{"compound": "WCu", "space_group": "No. 194", "method": "DFT-LDA", "volume [Å³ per atom]": 14}